First-principles data

Task: estimate the r²SCAN result for CaPt2ZnSi2 (P-3m1).
Answer: states at Fermi level with spin-orbit coupling 0.29 per eV per atom and cohesive energy with spin-orbit coupling 4.62 eV/atom

Task: estimate the r²SCAN result for Hf2Zn3Al (No. 194).
Answer: states at Fermi level with spin-orbit coupling 0.50 per eV per atom and cohesive energy with spin-orbit coupling 3.70 eV/atom

Q: What does r2SCAN+rVV10 give for Sn4Bi (No. 166)?
A: The states at Fermi level with spin-orbit coupling is 0.55 per eV per atom.

Q: What does r²SCAN give for La2RhPt7P (No. 38)?
A: The states at Fermi level with spin-orbit coupling is 0.45 per eV per atom and the cohesive energy with spin-orbit coupling is 5.71 eV/atom.

Task: estimate the r²SCAN result for Hf2Pt2CuZn (No. 72).
Answer: states at Fermi level with spin-orbit coupling 0.43 per eV per atom and cohesive energy with spin-orbit coupling 5.43 eV/atom

Task: estimate the r2SCAN+U result for Ba2NiReO6 (No. 225).
Answer: states at Fermi level with spin-orbit coupling 0.32 per eV per atom

Task: estimate the r²SCAN result for AgIn6Sn (No. 2).
Answer: states at Fermi level with spin-orbit coupling 0.41 per eV per atom

Task: estimate the r²SCAN result for BaHg4F12 (Im-3m).
Answer: states at Fermi level with spin-orbit coupling 0.29 per eV per atom